Computed values

Ti2Ir5Si (space group Pbam)
functional: r²SCAN
modulus of rigidity: 151 GPa
Young's modulus E: 388 GPa
transverse contraction ratio: 0.28
theoretical density: 16.1 g/cc
bulk modulus −V(∂P/∂V): 295 GPa
universal anisotropic index: 0.21

monoclinic WIn₂O₇ (space group C2/c, no. 15)
functional: r2SCAN+rVV10
computed direct gap Eg^dir: 2.44 eV

cubic Rh₄FeCoS₈ (space group F4̄3m, no. 216)
functional: r²SCAN
hole effective density of states (Nv) at 300 K: 1.5e+20 per cm³
ΔE to next VB (same spin): 0.38 eV
absolute energy difference between the majority- and minority-spin VBMs: 0.28 eV

orthorhombic Zn₆Ni₅ (space group Immm, no. 71)
functional: r²SCAN
bare intraband plasma frequency ħω_p: 4.94 eV
minimum unscreened ħω_p over polarizations: 4.41 eV
lowest-energy plasmon: 13.93 eV
localised surface plasmon Q factor (−ε1/ε2) for 633 nm light: 0.67
solar absorptance αs (opaque): 36 %
visible light transmittance of a 10 nm film: 37 %

monoclinic MgNa₂GeO₄ (space group Pc, no. 7)
functional: r²SCAN
C46: -0.2 GPa

triclinic C₂₆H₂₂CuN₈O₁₂ (space group P1̄, no. 2)
functional: r2SCAN + SOC
Cu orbital magnetic moment (spin quantization axis along [1 −0.40 0.05]): 0.022 Bohr magnetons
Cu orbital magnetic moment (spin quantization axis along [−0.05 1 0.71]): 0.022 Bohr magnetons

cubic VTl₃Se₄ (space group I4̄3m, no. 217), Pb_Tl, defect formation energy minimized over growth conditions
functional: r2SCAN+rVV10 with HSE06 band edges
formation energy in the +1 charge state with the Fermi level at the valence band maximum: -0.66 eV
formation energy in the 0 charge state with the Fermi level at the valence band maximum: 0.82 eV

tetragonal Cu₄Ti₃ (space group I4/mmm, no. 139), -0.75% axial strain in the [110] direction
functional: GGA-PBEsol
mean ε_trans: 0.186 %